With r²SCAN, we obtain for a self-trapped hole (STH) in Ba₃ZnON₂ [No. 123] (remark: no self-trapped carrier was found) an E_trap of 0.00 eV.
Calculations on AgNbF₆ [No. 12] with r²SCAN yield a formation enthalpy of -2.9 eV/atom.